Calculated properties

[r2SCAN+rVV10] C12H8CoN2O6 [C2/c]: N 2p PDOS per atom integrated over occupied states = 2.2, DOS-weighted average of E − E_VBM over occupied N 2p states = -7.70 eV, H 1s PDOS per atom integrated over occupied states = 0.6, DOS-weighted average of E − E_VBM over occupied H 1s states = -7.24 eV, Co 3d PDOS per atom integrated over occupied states = 7.2, DOS-weighted average of E − E_VBM over occupied Co 3d states = -1.72 eV
[r2SCAN] CrNi9Al2 [P4/mmm]: Cr 3d PDOS per atom integrated over occupied states = 5.1, mean energy of the filled chromium 3d states measured from the Fermi level = -2.59 eV, Ni 3d PDOS per atom integrated over occupied states = 8.8, mean energy of the filled nickel 3d states measured from the Fermi level = -2.12 eV, Al 3p PDOS per atom integrated over occupied states = 2.4, mean energy of the filled aluminum 3p states measured from the Fermi level = -4.40 eV
[r2SCAN] PdAgZn4 [F-43m]: Pd 4d PDOS per atom integrated over occupied states = 9.6, mean energy of the filled palladium 4d states measured from the Fermi level = -2.79 eV, Ag 4d PDOS per atom integrated over occupied states = 9.9, mean energy of the filled silver 4d states measured from the Fermi level = -5.00 eV, Zn 3d PDOS per atom integrated over occupied states = 10, mean energy of the filled zinc 3d states measured from the Fermi level = -7.90 eV
[r2SCAN] SmPdGa [Pnma]: Ga 4p PDOS per atom integrated over occupied states = 2.2, mean energy of the filled gallium 4p states measured from the Fermi level = -2.38 eV
[r2SCAN] ScCr6GaGe5 [Pm]: Ga 4p PDOS per atom integrated over occupied states = 2.1, mean energy of the filled gallium 4p states measured from the Fermi level = -3.54 eV, Ge 4s PDOS per atom integrated over occupied states = 1.4, mean energy of the filled germanium 4s states measured from the Fermi level = -8.97 eV, Ge 4p PDOS per atom integrated over occupied states = 2.9, mean energy of the filled germanium 4p states measured from the Fermi level = -3.42 eV
[r2SCAN] ScRhAuZn [I-4m2]: Zn 3d PDOS per atom integrated over occupied states = 10, mean energy of the filled zinc 3d states measured from the Fermi level = -7.57 eV
[r2SCAN] AlSnO(BO3) [Pnma]: B 2p PDOS per atom integrated over occupied states = 1.1, DOS-weighted average of E − E_VBM over occupied B 2p states = -6.31 eV, O 2p PDOS per atom integrated over occupied states = 5.0, DOS-weighted average of E − E_VBM over occupied O 2p states = -4.61 eV
[r2SCAN] SiO2 (silicon(IV) oxide) [Cmcm]: Si 3p PDOS per atom integrated over occupied states = 0.9, DOS-weighted average of E − E_VBM over occupied Si 3p states = -4.79 eV, O 2p PDOS per atom integrated over occupied states = 5.2, DOS-weighted average of E − E_VBM over occupied O 2p states = -2.88 eV
[r2SCAN] Sr2Zn(OH)6 (strontium hexahydroxozincate) [P2_1/c]: Zn 3d PDOS per atom integrated over occupied states = 10, DOS-weighted average of E − E_VBM over occupied Zn 3d states = -4.03 eV, O 2p PDOS per atom integrated over occupied states = 5.2, DOS-weighted average of E − E_VBM over occupied O 2p states = -2.66 eV, H 1s PDOS per atom integrated over occupied states = 0.3, DOS-weighted average of E − E_VBM over occupied H 1s states = -5.51 eV
[r2SCAN+U] 1212-type TlSr2YCu2O7: Tl 6s PDOS per atom integrated over occupied states = 1.0, DOS-weighted average of E − E_VBM over occupied Tl 6s states = -5.49 eV, Tl 6p PDOS per atom integrated over occupied states = 0.8, DOS-weighted average of E − E_VBM over occupied Tl 6p states = -2.68 eV, Y 4d PDOS per atom integrated over occupied states = 1.2, DOS-weighted average of E − E_VBM over occupied Y 4d states = -3.53 eV
[r2SCAN] Mg2Co12As7 [P-6]: Co 3d PDOS per atom integrated over occupied states = 8.0, mean energy of the filled cobalt 3d states measured from the Fermi level = -2.05 eV, As 4s PDOS per atom integrated over occupied states = 1.6, mean energy of the filled arsenic 4s states measured from the Fermi level = -12.73 eV, As 4p PDOS per atom integrated over occupied states = 3.9, mean energy of the filled arsenic 4p states measured from the Fermi level = -5.22 eV
[r2SCAN] BaBe2(AsO4)2 [P-3m1]: O 2p PDOS per atom integrated over occupied states = 5.0, DOS-weighted average of E − E_VBM over occupied O 2p states = -2.32 eV
[r2SCAN] Ni2Zn [P2/m]: Ni 3d PDOS per atom integrated over occupied states = 8.9, mean energy of the filled nickel 3d states measured from the Fermi level = -1.84 eV, Zn 3d PDOS per atom integrated over occupied states = 10, mean energy of the filled zinc 3d states measured from the Fermi level = -7.42 eV
[r2SCAN+rVV10] KAmSiS4 [P21]: S 3p PDOS per atom integrated over occupied states = 4.7, DOS-weighted average of E − E_VBM over occupied S 3p states = -2.47 eV
[r2SCAN] K2Al2O(PO4)2 [P-1]: K 3p PDOS per atom integrated over occupied states = 6.0, DOS-weighted average of E − E_VBM over occupied K 3p states = -11.17 eV, Al 3p PDOS per atom integrated over occupied states = 0.7, DOS-weighted average of E − E_VBM over occupied Al 3p states = -4.08 eV, P 3p PDOS per atom integrated over occupied states = 1.1, DOS-weighted average of E − E_VBM over occupied P 3p states = -5.07 eV
[r2SCAN] Ta3PdN [Cmcm]: Ta 5d PDOS per atom integrated over occupied states = 3.8, mean energy of the filled tantalum 5d states measured from the Fermi level = -2.83 eV, Pd 4d PDOS per atom integrated over occupied states = 9.1, mean energy of the filled palladium 4d states measured from the Fermi level = -4.09 eV, N 2p PDOS per atom integrated over occupied states = 4.0, mean energy of the filled nitrogen 2p states measured from the Fermi level = -6.82 eV
[r2SCAN] Ba8IrPt2In [P2/m]: Ba 5p PDOS per atom integrated over occupied states = 6.0, mean energy of the filled barium 5p states measured from the Fermi level = -14.15 eV, Ir 5d PDOS per atom integrated over occupied states = 8.9, mean energy of the filled iridium 5d states measured from the Fermi level = -1.75 eV, Pt 5d PDOS per atom integrated over occupied states = 9.6, mean energy of the filled platinum 5d states measured from the Fermi level = -2.83 eV
[r2SCAN] Ba3Gd(BO3)3 [R-3]: B 2p PDOS per atom integrated over occupied states = 1.1, DOS-weighted average of E − E_VBM over occupied B 2p states = -3.98 eV, O 2p PDOS per atom integrated over occupied states = 5.1, DOS-weighted average of E − E_VBM over occupied O 2p states = -2.36 eV
[r2SCAN] Sr3Ga2HfO8 [P-3m1]: Ga 4s PDOS per atom integrated over occupied states = 0.5, DOS-weighted average of E − E_VBM over occupied Ga 4s states = -5.46 eV, Ga 4p PDOS per atom integrated over occupied states = 0.8, DOS-weighted average of E − E_VBM over occupied Ga 4p states = -3.04 eV, Hf 5d PDOS per atom integrated over occupied states = 1.8, DOS-weighted average of E − E_VBM over occupied Hf 5d states = -3.34 eV
[r2SCAN+rVV10] Ca2ZnBi2 [Ibam]: Zn 3d PDOS per atom integrated over occupied states = 10, mean energy of the filled zinc 3d states measured from the Fermi level = -7.84 eV, Bi 6s PDOS per atom integrated over occupied states = 1.8, mean energy of the filled bismuth 6s states measured from the Fermi level = -10.93 eV, Bi 6p PDOS per atom integrated over occupied states = 4.8, mean energy of the filled bismuth 6p states measured from the Fermi level = -2.13 eV
[r2SCAN] PtAgBi [F-43m]: Bi 6p PDOS per atom integrated over occupied states = 3.2, mean energy of the filled bismuth 6p states measured from the Fermi level = -3.56 eV
[r2SCAN] AgMg3Se4 [Pm-3m]: Ag 4d PDOS per atom integrated over occupied states = 9.7, mean energy of the filled silver 4d states measured from the Fermi level = -4.30 eV, Se 4p PDOS per atom integrated over occupied states = 5.2, mean energy of the filled selenium 4p states measured from the Fermi level = -2.75 eV
[r2SCAN] Ti4Fe3Ni [Pmmm]: Ti 3d PDOS per atom integrated over occupied states = 2.9, mean energy of the filled titanium 3d states measured from the Fermi level = -2.21 eV, Fe 3d PDOS per atom integrated over occupied states = 6.9, mean energy of the filled iron 3d states measured from the Fermi level = -1.96 eV, Ni 3d PDOS per atom integrated over occupied states = 8.8, mean energy of the filled nickel 3d states measured from the Fermi level = -2.74 eV
[r2SCAN] ZrMo2O8 [C2/c]: Zr 4d PDOS per atom integrated over occupied states = 1.6, DOS-weighted average of E − E_VBM over occupied Zr 4d states = -3.16 eV, Mo 4d PDOS per atom integrated over occupied states = 3.3, DOS-weighted average of E − E_VBM over occupied Mo 4d states = -3.79 eV, O 2p PDOS per atom integrated over occupied states = 4.7, DOS-weighted average of E − E_VBM over occupied O 2p states = -2.14 eV